Calculated properties

We ran r2SCAN on Sc4Zn (I4/mmm, tetragonal) and found that its slope of ln(magnetic moment) vs. ln(volume) is 0.03 and its bulk modulus −V(∂P/∂V) is 62.8 GPa. When Ni5Ir (Amm2, orthorhombic) is calculated with r2SCAN, the slope of ln(magnetic moment) vs. ln(volume) is 1.09 and the bulk modulus −V(∂P/∂V) is 231 GPa. We ran r2SCAN on WPt6In (P4/mmm) and found that its slope of ln(magnetic moment) vs. ln(volume) is 2.95 and its bulk modulus −V(∂P/∂V) is 245 GPa. When Co3Cu (R-3m, rhombohedral) is calculated with r2SCAN, the slope of ln(magnetic moment) vs. ln(volume) is 0.46 and the bulk modulus −V(∂P/∂V) is 199 GPa. We ran r2SCAN on HfFe6Si6 (P6/mmm, hexagonal) and found that its slope of ln(magnetic moment) vs. ln(volume) is 1.17 and its bulk modulus −V(∂P/∂V) is 168 GPa. We ran r2SCAN on NiMnS3 (R-3, rhombohedral) and found that its slope of ln(magnetic moment) vs. ln(volume) is 1.23 and its bulk modulus −V(∂P/∂V) is 92.0 GPa. When ErFe4B (P6/mmm) is calculated with r2SCAN (remark: 4f moments left out), the slope of ln(magnetic moment) vs. ln(volume) is 0.78 and the bulk modulus −V(∂P/∂V) is 155 GPa. When Fe2MnSn (I4mm, tetragonal) is calculated with r2SCAN, the slope of ln(magnetic moment) vs. ln(volume) is 0.73 and the bulk modulus −V(∂P/∂V) is 112 GPa. When V2MnCo (P4/mmm, tetragonal) is calculated with r2SCAN, the slope of ln(magnetic moment) vs. ln(volume) is 5.45 and the bulk modulus −V(∂P/∂V) is 186 GPa. When Ba3Ti2VO9 (C2/m, monoclinic) is calculated with r2SCAN+U, the slope of ln(magnetic moment) vs. ln(volume) is 0.88 and the bulk modulus −V(∂P/∂V) is 155 GPa. When CeIr2Ge2 (P4/nmm, tetragonal) is calculated with r2SCAN, the slope of ln(magnetic moment) vs. ln(volume) is 1.81 and the bulk modulus −V(∂P/∂V) is 160 GPa. When YNiRu2B (P4/mmm, tetragonal) is calculated with r2SCAN, the slope of ln(magnetic moment) vs. ln(volume) is 5.36 and the bulk modulus −V(∂P/∂V) is 189 GPa. When perovskite lutetium chromite is calculated with r2SCAN+U, the slope of ln(magnetic moment) vs. ln(volume) is 0.25 and the bulk modulus −V(∂P/∂V) is 213 GPa. When ScMn2C2 (Fddd, orthorhombic) is calculated with r2SCAN, the slope of ln(magnetic moment) vs. ln(volume) is 2.98 and the bulk modulus −V(∂P/∂V) is 204 GPa.